First-principles data

Calculations on NpAl3 in #221 with PBEsol yield a net moment of 0.00 μB/formula unit.
Calculations on Al12W5O33 in #148 with r²SCAN yield a net moment of 0.00 μB/formula unit.
With r2SCAN+rVV10, we obtain for SrMn2Sb2 in #164 a net moment of 0.00 μB/formula unit.
Calculations on K2ZnSnSe4 in #121 with HSE06 yield a net moment of 0.00 μB/formula unit.
Calculations on ZrTiVMn3 in R3m with r²SCAN yield a net moment of 3.77 μB/formula unit.
With PBEsol, we obtain for CrIrAu2 in #123 (remark: another spin order may be lower) a net moment of 3.20 μB/formula unit.
Calculations on K3CrO8 in #121 with HSE06 yield a net moment of 1.00 μB/formula unit.
Calculations on Pb2MnO2Cl2 in #12 with r2SCAN+U+rVV10 yield a net moment of 0.00 μB/formula unit.
With r²SCAN, we obtain for Y3Rh2Ge in #71 a net moment of 0.00 μB/formula unit.
Calculations on MnCo in #166 with r²SCAN (remark: the magnetic order is undecided) yield a net moment of 0.00 μB/formula unit.
With HSE06, we obtain for molybdenum dioxide in #225 a net moment of 2.00 μB/formula unit.
With r²SCAN, we obtain for CdIn in #109 a net moment of 0.00 μB/formula unit.
Calculations on Mn5Si3-type Zr5Si3 in P63/mcm with r²SCAN yield a net moment of 0.00 μB/formula unit.
With r2SCAN+U, we obtain for CoCr2O6 in #136 a net moment of 3.00 μB/formula unit.
With r²SCAN, we obtain for Sc4Rh3Cu in #123 a net moment of 0.00 μB/formula unit.
With rev-vdW-DF2, we obtain for manganese(II) bromide in #136 (remark: not the ground state) a net moment of 5.00 μB/formula unit.
Calculations on Co3Al2 in #123 with PBEsol (remark: another spin order may be lower) yield a net moment of 1.99 μB/formula unit.
With PBEsol, we obtain for MnFePd6 in #123 a net moment of 8.81 μB/formula unit.
Calculations on LiCa2CuBi4 in #115 with r2SCAN+rVV10 yield a net moment of 0.00 μB/formula unit.
Calculations on BaLuPt2 in Pmn21 with r²SCAN yield a net moment of 0.00 μB/formula unit.
Calculations on MnNiCl2Br2 in C2/m with r2SCAN0 (remark: another spin order may be lower) yield a net moment of 7.00 μB/formula unit.
Calculations on TiFeCoSn in F-43m with OFR2 (remark: other calculations of this phase find no net moment) yield a net moment of 1.07 μB/formula unit.
Calculations on ScC3N5 in #1 with r2SCAN+rVV10 yield a net moment of 0.00 μB/formula unit.
Calculations on CuAlGeTe4 in #82 with r2SCAN+rVV10 yield a net moment of 0.00 μB/formula unit.
With r²SCAN, we obtain for SrLa3MgAlO8 in #38 a net moment of 0.00 μB/formula unit.
With r2SCAN+rVV10, we obtain for KSb4O6I in P6/mmm a net moment of 0.00 μB/formula unit.
Calculations on Zr5Au4In in #123 with r²SCAN yield a net moment of 0.01 μB/formula unit.
Calculations on ZrMoSi6 in #123 with LDA yield a net moment of 0.00 μB/formula unit.
With revPBE, we obtain for Co2PtPdNi8 in Pm (remark: another spin order may be lower) a net moment of 9.68 μB/formula unit.
With r2SCAN+U, we obtain for chromium tantalate in #109 a net moment of 0.00 μB/formula unit.
Calculations on Zr4FePd in P4/mmm with WC (remark: another spin order may be lower) yield a net moment of 0.83 μB/formula unit.
With r2SCAN+rVV10, we obtain for Pd2AuSe6 in #148 a net moment of 0.00 μB/formula unit.